When BaMgSiO4 (P63) is calculated with DFT-PBE, the net magnetic moment μ is 0.00 μB/atom.